Simulation summary

Formula  Symmetry  Method  Remark  Unit cell volume (Z = 2) [Å³]
NpFe4P12  Im-3, cubic  DFT (r2SCAN)  -  464.4
Te3MoO12  Im-3m, cubic  DFT-PBEsol  doubtful  432.3